{"formula": "ordered Mg0.5Zn0.5SnAs2", "sg": "I-4", "xc": "DFT (PBEsol)", "remark": "without LO-TO splitting", "highest phonon wavenumber at q = 0 (without LO–TO splitting) [cm⁻¹]": 302}
{"formula": "Pt8Hf", "sg": "I4/mmm", "xc": "GFN1-xTB (tight binding)", "remark": "without LO-TO splitting", "highest phonon wavenumber at q = 0 (without LO–TO splitting) [cm⁻¹]": 126}
{"formula": "NbAlO4", "sg": "P2/c", "xc": "r2SCAN meta-GGA", "remark": "without LO-TO splitting", "highest phonon wavenumber at q = 0 (without LO–TO splitting) [cm⁻¹]": 847}
{"formula": "CrSr2F6", "sg": "P42/mnm", "xc": "r2SCAN+U", "remark": "has imaginary modes; without LO-TO splitting", "highest phonon wavenumber at q = 0 (without LO–TO splitting) [cm⁻¹]": 444}
{"formula": "Cu2CoSnS4", "sg": "I-42m", "xc": "r2SCAN meta-GGA", "remark": "without LO-TO splitting", "highest phonon wavenumber at q = 0 (without LO–TO splitting) [cm⁻¹]": 343}
{"formula": "GeBiTe2Se", "sg": "C2", "case": "-0.5% biaxial strain in the (001) plane", "xc": "r2SCAN+D3(BJ)", "remark": "without LO-TO splitting", "highest phonon wavenumber at q = 0 (without LO–TO splitting) [cm⁻¹]": 300}
{"formula": "ZnTl2", "sg": "I4/mcm", "xc": "r2SCAN meta-GGA", "remark": "doubtful: it relaxed to a cell whose proportions differ from the given one's by over 8%; without LO-TO splitting", "highest phonon wavenumber at q = 0 (without LO–TO splitting) [cm⁻¹]": 206}
{"formula": "ordered In0.5Al0.5P0.5As0.5", "sg": "Pmm2", "xc": "r2SCAN meta-GGA", "remark": "without LO-TO splitting", "highest phonon wavenumber at q = 0 (without LO–TO splitting) [cm⁻¹]": 413}
{"formula": "Sc5Sb4Se", "sg": "I4/m", "xc": "PET-OMat-S (machine-learned potential)", "remark": "without LO-TO splitting", "highest phonon wavenumber at q = 0 (without LO–TO splitting) [cm⁻¹]": 220}
{"formula": "AgCaF3", "sg": "Pnma", "xc": "r2SCAN meta-GGA", "remark": "without LO-TO splitting", "highest phonon wavenumber at q = 0 (without LO–TO splitting) [cm⁻¹]": 416}
{"formula": "WInO4", "sg": "Cmmm", "xc": "r2SCAN+U", "remark": "without LO-TO splitting", "highest phonon wavenumber at q = 0 (without LO–TO splitting) [cm⁻¹]": 824}
{"formula": "ordered Zn0.25Hg0.75Se0.5Te0.5", "sg": "Cmm2", "xc": "Stillinger-Weber (force field)", "remark": "without LO-TO splitting", "highest phonon wavenumber at q = 0 (without LO–TO splitting) [cm⁻¹]": 286}
{"formula": "ZnAg7F12", "sg": "R-3", "xc": "r2SCAN meta-GGA", "remark": "without LO-TO splitting", "highest phonon wavenumber at q = 0 (without LO–TO splitting) [cm⁻¹]": 400}
{"formula": "ZnRh3Y2", "sg": "R-3m", "xc": "DFT (PBEsol)", "remark": "without LO-TO splitting", "highest phonon wavenumber at q = 0 (without LO–TO splitting) [cm⁻¹]": 296}
{"formula": "Fe2Ni3Au", "sg": "P4/mmm", "case": "on the lattice of Fe2Ni3Cu", "xc": "EAM (force field)", "remark": "without LO-TO splitting", "highest phonon wavenumber at q = 0 (without LO–TO splitting) [cm⁻¹]": 329}
{"formula": "ZnBa2AsN", "sg": "P21/m", "xc": "r2SCAN+rVV10", "remark": "without LO-TO splitting", "highest phonon wavenumber at q = 0 (without LO–TO splitting) [cm⁻¹]": 552}
{"formula": "ordered Cd0.4Zn0.6S0.8Se0.2", "sg": "I-4m2", "xc": "DFT (PBEsol)", "remark": "without LO-TO splitting", "highest phonon wavenumber at q = 0 (without LO–TO splitting) [cm⁻¹]": 313}
{"formula": "YLaK2O4", "sg": "P2/m", "xc": "vdW-DF3-opt2", "remark": "without LO-TO splitting", "highest phonon wavenumber at q = 0 (without LO–TO splitting) [cm⁻¹]": 479}
{"formula": "ordered Mg0.2Zn0.8S0.2Se0.8", "sg": "R3m", "xc": "DFT (PBEsol)", "remark": "without LO-TO splitting", "highest phonon wavenumber at q = 0 (without LO–TO splitting) [cm⁻¹]": 335}
{"formula": "ordered In0.4Ga0.6Sb0.6As0.4", "sg": "R3m", "xc": "DFT (PBEsol)", "remark": "without LO-TO splitting", "highest phonon wavenumber at q = 0 (without LO–TO splitting) [cm⁻¹]": 242}
{"formula": "PtRu", "sg": "P4/mmm", "case": "+1.12% shear deformation between [001] and [100]", "xc": "r2SCAN meta-GGA", "remark": "without LO-TO splitting", "highest phonon wavenumber at q = 0 (without LO–TO splitting) [cm⁻¹]": 206}
{"formula": "La2AsO2", "sg": "I4/mmm", "xc": "DFT (PBEsol)", "remark": "without LO-TO splitting", "highest phonon wavenumber at q = 0 (without LO–TO splitting) [cm⁻¹]": 461}
{"formula": "LaAlP2O8", "sg": "P-3", "xc": "r2SCAN meta-GGA", "remark": "without LO-TO splitting", "highest phonon wavenumber at q = 0 (without LO–TO splitting) [cm⁻¹]": 1129}
{"formula": "YCu3As2", "sg": "P-3m1", "case": "on the lattice of YCu3P2", "xc": "r2SCAN meta-GGA", "remark": "without LO-TO splitting", "highest phonon wavenumber at q = 0 (without LO–TO splitting) [cm⁻¹]": 252}
{"formula": "GaCd2AgTe4", "sg": "I-42m", "xc": "PET-OMAD-S (machine-learned potential)", "remark": "without LO-TO splitting", "highest phonon wavenumber at q = 0 (without LO–TO splitting) [cm⁻¹]": 195}
{"formula": "VW3GeSi7", "sg": "P4mm", "xc": "DFT (PBEsol)", "remark": "without LO-TO splitting", "highest phonon wavenumber at q = 0 (without LO–TO splitting) [cm⁻¹]": 434}
{"formula": "Ta4N3", "sg": "I4/mmm", "xc": "DFT (PBEsol)", "remark": "without LO-TO splitting", "highest phonon wavenumber at q = 0 (without LO–TO splitting) [cm⁻¹]": 652}
{"formula": "NbHf2Se2Te4", "sg": "P3m1", "case": "uniaxial strain ε = +0.5% along [11-20]", "xc": "r2SCAN+D3(BJ)", "remark": "without LO-TO splitting", "highest phonon wavenumber at q = 0 (without LO–TO splitting) [cm⁻¹]": 250}
{"formula": "TcBr3", "sg": "Pmmn", "xc": "r2SCAN+rVV10", "remark": "without LO-TO splitting", "highest phonon wavenumber at q = 0 (without LO–TO splitting) [cm⁻¹]": 274}
{"formula": "Al2In4PSb5", "sg": "P3m1", "case": "ε_biax = +3% in the (0001) plane, all other strains zero", "xc": "DFT (PBEsol)", "remark": "without LO-TO splitting", "highest phonon wavenumber at q = 0 (without LO–TO splitting) [cm⁻¹]": 309}
{"formula": "GdSeF", "sg": "P4/nmm", "xc": "SevenNet-l3i5+D3(BJ) (machine-learned potential)", "remark": "without LO-TO splitting", "highest phonon wavenumber at q = 0 (without LO–TO splitting) [cm⁻¹]": 290}
{"formula": "ordered Zr0.5Ti0.5Si", "sg": "Pmn21", "xc": "PET-MAD-S 1.6 (machine-learned potential)", "remark": "without LO-TO splitting", "highest phonon wavenumber at q = 0 (without LO–TO splitting) [cm⁻¹]": 419}